DFT results

TaW<sub>5</sub> in Cmmm was studied in r2SCAN, where its Ta 5d orbital occupancy per atom equals 4.0, its normalized first moment of the occupied Ta 5d projected density of states about E<sub>F</sub> equals -2.76 eV, its W 5d orbital occupancy per atom equals 4.9 and its normalized first moment of the occupied W 5d projected density of states about E<sub>F</sub> equals -2.91 eV.

MgZn3SeTe3 in R3m was studied in PBEsol, where its Θ<sub>D</sub> (elastic) equals 222.8 K.

Within r2SCAN, CaAsO<sub>3</sub> in P-1 is found to have a m<sub>e</sub>* (7° from [1−10]) of 1.4 m_0, a conduction-band effective mass at 13° from the c axis of 2.6 m_0 and a m<sub>e</sub>* (18° from [110]) of 5.2 m_0.

Within r2SCAN, NbMnAl in Imma is found to have a ρλ along the worst axis of 53.7 ×10⁻¹⁶ Ω m².

Cu2HfTe2Se in C2/m was studied in r2SCAN, where its Hf-site V<sub>zz</sub> equals -14.4 ×10²¹ V/m², its Hf quadrupolar asymmetry parameter η<sub>Q</sub> equals 0.01, its Hf quadrupolar coupling constant C<sub>Q</sub> (absolute value) equals 1175 MHz, its highest Hf NQR frequency equals 252 MHz, its Se-site V<sub>zz</sub> equals -16.0 ×10²¹ V/m² and its Se quadrupolar asymmetry parameter η<sub>Q</sub> equals 0.21.

Within r2SCAN, C<sub>18</sub>H<sub>46</sub>Cl<sub>2</sub>N<sub>2</sub>O<sub>2</sub>Si<sub>2</sub> in P-1 is found to have a r2SCAN E<sub>g</sub> w/o SOC of 5.73 eV.

La<sub>2</sub>Ni<sub>3</sub>AuSi<sub>4</sub> in P-4m2 was studied in r2SCAN, where its La-site V<sub>zz</sub> equals 3.95 ×10²¹ V/m², its La quadrupolar asymmetry parameter η<sub>Q</sub> equals 0.22, its La quadrupolar coupling constant C<sub>Q</sub> (absolute value) equals 19.7 MHz and its highest La NQR frequency equals 4.19 MHz.

MgHgTe<sub>2</sub> in P-4m2 (+1% biaxial strain in the (001) plane, other dimensions held) was studied in PBEsol, where its lowest zone-center optical phonon frequency (negative if imaginary) equals 31.92 cm-1.

benitoite-type BaSnSi₃O₉ was studied in r2SCAN, where its conduction-band Fröhlich electron–phonon coupling constant equals 2.90, its polaron binding energy for electrons equals 161 meV, its polaronic electron mass equals 0.94 m_0 and its average longitudinal optical (LO) phonon energy equals 53 meV.

Within r2SCAN, U<sub>2</sub>OsAl<sub>3</sub> in P6<sub>3</sub>/mmc is found to have an ε″ (interband, 0.5 eV) of 37, an ε″ (interband, 0.75 eV) of 33, an ε″ (interband, 1 eV) of 36, an ε″ (interband, 1.25 eV) of 35, an ε″ (interband, 1.5 eV) of 36 and an ε″ (interband, 2 eV) of 32.

The (011) facet of C<sub>7</sub>H<sub>3</sub>NO<sub>4</sub>Pb in P2<sub>1</sub>/c (top layer H (out of C<sub>2</sub>O<sub>2</sub>H<sub>3</sub>), then H (out of ONH), C, half a plane of C, PbO, ON (out of ONH), Pb, C<sub>2</sub>O<sub>2</sub>H<sub>2</sub> (out of C<sub>2</sub>O<sub>2</sub>H<sub>3</sub>) and OH) was studied in r²SCAN+rVV10, where its energy of occupied surface states above the valence band maximum equals 0.29 eV and its direction-averaged surface stress (tensile positive) equals 0.1 N/m.

HfAu5Zn4 in P4/mmm was studied in MACE-MPA-0 (machine-learned potential), where its volume per atom equals 16.8 A^3/atom.